| Compound | Space group | System | Theory | Remark | Result |
|---|---|---|---|---|---|
| Mo1 Nb4 Ta1 | No. 65 | - | r2SCAN | - | lowest zone-center optical phonon frequency (negative if imaginary) 113.8 1/cm |
| La3 Pd4 Zn4 | No. 12 | Pt substitutional on Pd (PtPd) (next to 3 La and 6 Zn), 1 in 12 | vdW-DF-cx | doubtful: it includes the strain energy of another functional's geometry | substitution energy E_sub -0.44 eV |